- YVO4 (yttrium orthovanadate) (I4_1/amd), H interstitial: r²SCAN with HSE06 band edges E_ZPL (hole capture, initial charge 0) 3.52 eV, average phonon energy for hole capture in charge state 0 83 meV, PL peak position for radiative hole capture by the 0 charge state 2.38 eV
- Ga4 O8 Ti1 (C2/m), Ti-on-Ga antisite, site multiplicity 4, Wyckoff letter i, coordinates 0.24, 0, 0.64: r²SCAN with HSE06 band edges (remark: further charges may be stable) E_ZPL (hole capture, initial charge 0) 3.57 eV, Franck-Condon shift dFC for capture of a hole by a center of charge 0 0.85 eV, average phonon energy for hole capture in charge state 0 77 meV, lower-bound estimate of the Huang–Rhys parameter S for hole trapping in charge state 0 11.0, classical activation energy for non-radiative capture of a hole by the defect with charge 0 2.16 eV, PL peak position for radiative hole capture by the 0 charge state 2.72 eV
- beta-beryllium oxide, vacant Be site: r²SCAN with HSE06 band edges zero-phonon energy for electron capture at a centre of charge -1 5.72 eV, structural relaxation energy after a defect of charge -1 captures an electron 1.40 eV, average phonon energy for electron capture in charge state -1 112 meV, HR factor S, lower limit (e⁻ capture, charge state -1) 12.6, classical barrier for electron capture by multiphonon emission at a center of charge -1 3.31 eV, PL peak position for radiative electron capture by the -1 charge state 4.31 eV
- h-boron nitride, Ta interstitial: hybrid DFT (HSE06) E_ZPL (hole capture, initial charge 0) 2.98 eV, Franck-Condon shift dFC for capture of a hole by a center of charge 0 0.49 eV, average phonon energy for hole capture in charge state 0 111 meV, lower-bound estimate of the Huang–Rhys parameter S for hole trapping in charge state 0 4.4, classical activation energy for non-radiative capture of a hole by the defect with charge 0 3.14 eV, PL peak position for radiative hole capture by the 0 charge state 2.49 eV